BaSrCa$_2$Pt [P4/mmm, No. 123] by DFT (r2SCAN) => unscreened free-carrier plasma energy ħω_p 2.72 eV, minimum unscreened plasma energy over polarizations 2.62 eV, energy of the lowest-lying plasmon 6.98 eV, plasmonic figure of merit −ε′/ε″ at 633 nm 0.46, fraction of incident sunlight absorbed by an opaque specimen 48 %, visible light transmittance of a 10 nm film 47 %
La$_3$NiIr$_2$Sn$_3$ [P$\bar{6}$2m, No. 189] by DFT (r2SCAN) => unscreened free-carrier plasma energy ħω_p 2.91 eV, minimum unscreened plasma energy over polarizations 2.37 eV, energy of the lowest-lying plasmon 14.14 eV, fraction of incident sunlight absorbed by an opaque specimen 47 %, visible light transmittance of a 10 nm film 25 %, spectral width of the indefinite-permittivity range 0.00 eV
Ti$_8$C$_3$ON$_4$ [R$\bar{3}$m, No. 166] by DFT (r2SCAN) => unscreened free-carrier plasma energy ħω_p 5.11 eV, minimum unscreened plasma energy over polarizations 4.91 eV, energy of the lowest-lying plasmon 12.29 eV, plasmonic figure of merit −ε′/ε″ at 633 nm 0.40, fraction of incident sunlight absorbed by an opaque specimen 41 %, visible light transmittance of a 10 nm film 53 %
Ca2Pt [Fm-3m] by DFT (r2SCAN) => unscreened free-carrier plasma energy ħω_p 2.59 eV, energy of the lowest-lying plasmon 2.92 eV, spectral width of the transmission window above the plasmon 0.00 eV, plasmonic figure of merit −ε′/ε″ at 633 nm 0.59, fraction of incident sunlight absorbed by an opaque specimen 41 %, visible light transmittance of a 10 nm film 37 %
ZrNi$_{15}$Ge$_4$ [P4/mmm, No. 123] by DFT (r2SCAN) => unscreened free-carrier plasma energy ħω_p 1.80 eV, minimum unscreened plasma energy over polarizations 1.23 eV, energy of the lowest-lying plasmon 17.79 eV, plasmonic figure of merit −ε′/ε″ at 633 nm 0.47, fraction of incident sunlight absorbed by an opaque specimen 36 %, visible light transmittance of a 10 nm film 20 %
ScCu$_2$Zn$_2$ [I4/mmm, No. 139] by DFT (r2SCAN) => unscreened free-carrier plasma energy ħω_p 6.89 eV, minimum unscreened plasma energy over polarizations 6.14 eV, energy of the lowest-lying plasmon 12.61 eV, plasmonic figure of merit −ε′/ε″ at 633 nm 1.3, fraction of incident sunlight absorbed by an opaque specimen 27 %, visible light transmittance of a 10 nm film 43 %
Ag6ZnAl [P4/mmm] by DFT (r2SCAN) => unscreened free-carrier plasma energy ħω_p 8.05 eV, minimum unscreened plasma energy over polarizations 7.90 eV, plasmonic figure of merit −ε′/ε″ at 633 nm 1.7, fraction of incident sunlight absorbed by an opaque specimen 16 %, visible light transmittance of a 10 nm film 37 %, spectral width of the indefinite-permittivity range 0.00 eV
Ru$_2$Rh$_3$Pt$_3$ [Immm, No. 71] by DFT (r2SCAN) => unscreened free-carrier plasma energy ħω_p 6.86 eV, minimum unscreened plasma energy over polarizations 6.04 eV, plasmonic figure of merit −ε′/ε″ at 633 nm 0.98, fraction of incident sunlight absorbed by an opaque specimen 18 %, visible light transmittance of a 10 nm film 11 %, spectral width of the indefinite-permittivity range 0.00 eV